First-principles data

crystal & symmetry & case & theory & resistivity from phonons at 300 K (in the basal plane) [μΩ cm] & electron-phonon coupling constant λ & electrons' mean free path at 300 K [nm] \\
\hline
ScTiB₄ & P6/mmm, #191 & (1,1) superlattice & DFT (r2SCAN) & 6.745 & 0.252 & 17.30 \\